Computed values

r²SCAN+rVV10 run on Ga2 Mg2 N5 P1 (Imm2) finished: volume of the unit cell = 221.8 Å³, number of atoms in the cell = 20, volume per atom = 11.09 Å³
PET-MAD-S 1.6 (machine-learned potential) run on silver cadmium aluminum selenide AgCd2AlSe4 (Fmm2) finished: volume of the unit cell = 852.4 Å³, number of atoms in the cell = 32, volume per atom = 26.64 Å³
r²SCAN+SOC run on C1 Ge5 Si1 Sn1 (Cm) finished: volume of the unit cell = 328.7 Å³, number of formula units Z = 2
r²SCAN+rVV10 run on calcium tin selenide CaSnSe2 (P4/mmm) finished: volume of the unit cell (Z = 1) = 105.6 Å³